First-principles data

compound	symmetry	functional	result
scheelite-type KTcO4	-	DFT (LDA)	unit-cell volume 365.9 Å³; number of formula units Z 4
Mg2Mn2Ta2O9	P-3c1, trigonal	r²SCAN+U	unit-cell volume (Z = 2) 339.0 Å³